DFT results

r2SCAN meta-GGA gives Ti2AuAl [I4/mmm, tetragonal] a total spin moment of 2.25 μB/formula unit.
r2SCAN+U predicts that cubic spinel CaFe2O4 has a total spin moment of 0.00 μB/formula unit.
DFT-LDA gives LaCoPb [P4/nmm, tetragonal] (remark: another spin order may be lower) a total spin moment of 0.66 μB/formula unit.
r2SCAN+rVV10 predicts that GeTeSe4 [P21/m] has a total spin moment of 0.00 μB/formula unit.
r2SCAN meta-GGA gives BaYFe4O7 [P1, triclinic] a total spin moment of 0.97 μB/formula unit.
HSE06 hybrid DFT predicts that Ba7SrPb6Ti2O24 [Cm] has a total spin moment of 0.00 μB/formula unit.
r2SCAN+rVV10 predicts that Sr3Co(CN)3 [P63/m] has a total spin moment of 0.00 μB/formula unit.
DFT-LDA predicts that B1 USb (remark: another spin order may be lower) has a total spin moment of 2.50 μB/formula unit.
r2SCAN+rVV10 predicts that Pt2CuAg [R-3m] has a total spin moment of 0.00 μB/formula unit.
vdW-DF-cx predicts that Ni3V2O8 [Cmce] (remark: in its own antiferromagnetic order) has a total spin moment of 0.00 μB/formula unit.
B3LYP gives orthorhombic perovskite NaOsO3 (remark: in its own antiferromagnetic order) a total spin moment of 0.00 μB/formula unit.
r2SCAN+U predicts that Na2NiAlO4 [P2/m, monoclinic] (remark: the magnetic order is undecided) has a total spin moment of 1.00 μB/formula unit.